DFT results

ScInS3, V_S^{0} defect (next to 2 In and 1 Sc) in a sheet, 20-atom cell by HSE06 hybrid DFT => height between the outermost atoms 7.344 Å, mean outward shift of the defect site's first shell of neighbours -0.124 Å, largest shift of a host atom 0.376 Å